Calculated properties

formula; symmetry; system; method; remark; result; experiment
Mo2TaTi2S2; I4/mmm; -; r2SCAN, for the best-conducting or the mean polarisation; above a zero of ε1 at 1.11 eV that is too damped to count; lowest plasmon energy for the most conductive or the average polarisation 22.69 eV; -
NbCuS3; P21/m; -; r2SCAN+rVV10; -; E_exfol 20.6 meV/Å^2; -
2H-SiC; P63mc; +2.4% uniaxial strain along [0001], other dimensions held; PBE0@PBE; -; theoretical band-gap energy 3.7 eV; unstrained SiC (2H, P63mc): band gap 3.3 eV (indirect)
Ta2Te; P4/nmm; -; r2SCAN+rVV10; -; "ρ 12.58 g/cm3; cohesive energy (E_coh) 6.65 eV atom⁻¹; D(EF) 0.82 per eV per atom"; -
NiRb3O3; Imm2; -; r2SCAN; -; "ρ 3.70 g/cm3; energy relative to competing phases 46 meV/atom; cohesive energy (E_coh) 3.45 eV atom⁻¹"; -
SnPb2Se2Te; I4/mmm; -; r2SCAN; -; volume per atom 30 A^3/atom; -
Au4Y; I4/m; -; r2SCAN; -; enthalpy of formation -0.6 eV atom⁻¹; -
body-centered tetragonal In; -; -; PBEsol; -; "density of states N(E) averaged over approximately EF ± 0.2 eV 0.449 states/eV per atom; avg. Fermi velocity vF 15.10 10⁵ m/s; C11 52.82 GPa; C12 38.69 GPa; C13 42.18 GPa; C33 48.87 GPa"; C11 45.4 GPa (body-centered tetragonal, single crystal, 298 K, adiabatic), C12 39.5 GPa (single crystal, 293 K), C13 41.51 GPa (tetragonal, single crystal, 300 K, adiabatic), C33 44.4 GPa (single crystal, 293 K)
ZnNaAs; F-43m; -; PET-OMat-S (machine-learned potential); -; enthalpy of formation -0.3 eV atom⁻¹; -
HfS2; -; sheet; PBEsol; -; ionization potential (IP) 6.4 eV; -
Al2Hg3S2Br4; P-1; -; r2SCAN+rVV10; -; enthalpy of formation -0.9 eV atom⁻¹; -
Ga2CuCo; Fm-3m; on the lattice of CoCuAl2; PBEsol; -; "density of states N(E) averaged over approximately EF ± 0.2 eV 0.511 states/eV per atom; avg. Fermi velocity vF 5.781 10⁵ m/s; largest atomic spin magnetic moment 0.000 Bohr magnetons; direction-averaged Drude plasma frequency 6.381 eV; product of resistivity and electron mean free path, averaged over directions 7.598 10⁻¹⁶ Ω m²"; -
KCuS; Pnma; -; r2SCAN+rVV10; -; theoretical Eg^dir 1.78 eV; -
Al3PAs2; Imm2; -; LDA; -; hole conductivity effective mass (directional harmonic mean) 0.269 m₀; -
IrLi; P-6m2; -; r2SCAN; -; "ρ 12.48 g/cm3; cohesive energy (E_coh) 4.61 eV atom⁻¹; D(EF) 0.54 per eV per atom"; -
Hf2Li; I4/mmm; -; PBE; without LO-TO splitting; top zone-centre optical mode 367 cm⁻¹; -
ZrIr2Si2; I4/mmm; -; PBEsol; -; "ρ 11.54 g/cm3; D(EF) 0.33 per eV per atom"; -
argutite (GeO2); -; -1% biaxial strain in the (100) plane; r2SCAN; -; "hole conductivity effective mass (directional harmonic mean) 1.326 m₀; strain energy per atom 2.722 meV/atom; ⟨σ∥⟩ (tension positive) -4.337 GPa"; -
ZrVWC2; R3m; (11-20) surface, 7.7 Å film; PBEsol; -; surface energy γ 3.1 J m-2; -
FeF3; Cmcm; -; r2SCAN+U; -; ρ 3.47 g/cm3; FeF3 (R-3c): density 3.52 g/cm³ (293 K)
VMoC; P3m1; on the lattice of TaVC; PET-OMat-S (machine-learned potential); -; "polycrystalline shear modulus in the Voigt-Reuss-Hill approximation 95.83 GPa; polycrystalline Young's modulus (Hill) 242.4 GPa; C11 373.6 GPa; C12 89.92 GPa; C13 88.52 GPa; C33 278.6 GPa"; -
NaAg2Sb; Fm-3m; -; SevenNet-l3i5 (machine-learned potential); -; lowest optical-branch frequency at the BZ center (negative for an imaginary mode) 35.49 cm⁻¹; -
In3Cs2; I4/mmm; -; r2SCAN+rVV10; -; "shear modulus of elasticity 14 GPa; Young's modulus 34 GPa"; -
AlBAs2; P-4m2; -; HSE06@PBE; -; theoretical band-gap energy 1.3 eV; -